Calculated properties

Sc₂IrO₆ (P4₂/mnm), 300 K / r²SCAN / median phonon MFP for thermal transport: 66 nm / median phonon group velocity (heat-carrying modes): 3.5 km s⁻¹ / median relaxation time of heat-carrying phonons: 18 ps
BaCa2(CO3)2F2 (Cmcm), La on Ca's site, in the growth that favours it most / r2SCAN with HSE06 band edges / formation energy at the VBM for charge state +1: -2.85 eV / formation energy at the VBM for charge state 0: 2.50 eV / formation energy at the VBM for charge state -1: 6.47 eV